Compound, Symmetry, System, Theory, Remark, Result
(10-11)-oriented B35 FeGe surface, -, "top layer a half-occupied layer of Fe, then Ge", r2SCAN meta-GGA, -, outer atoms move out from slab middle (Fe) -0.18 Å
TiS, P6_3/mmc, uniaxial [1-100] strain of -1.2%, WC, -, density of states within about 0.2 eV of the Fermi level 0.613 states/eV per atom; mean Fermi velocity 2.694 10⁵ m/s
CoNi7Si8, P-1, "Ni 2p core electrons, reference: NiAl, in space group 221", r2SCAN meta-GGA, -, binding energy from the Fermi level 853.56 eV; binding energy shift 0.76 eV; initial state part of the shift 0.71 eV; screening part of the shift 0.05 eV
GaAlO3, R32, "Cl-for-O substitution, 9d: 0.32, 0, 0", r2SCAN with HSE06 band edges, further charges may be stable, unpaired electrons (charge +1) 0.00; unpaired electrons (charge 0) 1
Mn6Ge2P, P-62m, "(10-10) surface, 5.5 Å film", HSEsol, -, calculated band gap 0.00 eV
FeCo4, C2/m, -, r2SCAN meta-GGA, -, elastic constant (C44) 109 GPa; elastic constant (C55) 88.8 GPa; elastic constant (C66) 111 GPa; elastic constant (C15) -27.9 GPa; elastic constant (C25) 45.3 GPa; elastic constant (C35) -16.8 GPa
Pd4PtSn10, R-3m, -, r2SCAN meta-GGA, -, plasma frequency 5.62 eV; rms Fermi velocity 9.11 ×10⁵ m/s; resistivity times mean free path 14.9 ×10⁻¹⁶ Ω m²; lowest plasma frequency 5.04 eV; highest plasma frequency 5.88 eV; resistivity times mean free path along best axis 13.5 ×10⁻¹⁶ Ω m²
Y2NiGa, P2_1/m, -, r2SCAN meta-GGA, -, shear modulus 25.8 GPa; Young's modulus 68.9 GPa; Poisson ratio 0.34; density 5.82 g/cm³; hydrostatic bulk modulus 67.3 GPa; universal anisotropy index 2.0
AgP15, P-1, "S-for-P substitution, 2i position, fractional coordinates 0.37, 0.55, 0.63", r2SCAN+rVV10 with HSE06 band edges, further charges may be stable, transition level above valence band (+1/-1) 1.18 eV; transition level below conduction band (+1/-1) 0.46 eV
Li2Al2Te3Se, C2, -, r2SCAN + spin-orbit coupling, -, valence split off energy 0.74 eV; valence spin splitting 7 meV; valence spin splitting coefficient α 0.17 eV Å; conduction spin splitting 0.00 meV
ordered Cd0.25Zn0.75Te, P-43m, native Te interstitial, r2SCAN+rVV10 with HSE06 band edges, -, zero phonon line (electron capture at charge +1) 1.63 eV; relaxation energy (electron capture at charge +1) 0.65 eV; emission peak if radiative (electron capture at charge +1) 0.98 eV; emission width at 300 K (electron capture at charge +1) 0.43 eV
Zr4GaPbC2, P-6m2, -, r2SCAN meta-GGA, -, volume 17.8 Å³/atom
film of cubic LaH2(110) on Td-TaIrTe4(001), -, -, r2SCAN+rVV10, -, work of separation 0.95 J/m²; shortest distance across 3.07 Å; contact potential -2.73 eV
ordered W0.5Mo0.5Se2, Cmm2, -, HSE06 + spin-orbit coupling, -, undoped Seebeck coefficient with scattering by density of states (900 K) 203 μV/K
Na2HfF6, P-31m, -, r2SCAN meta-GGA, -, electron effective mass 0.59 m_e
Cr5Te4Se4, C2/m, -, r2SCAN meta-GGA, -, site moments (Se) -0.17 μB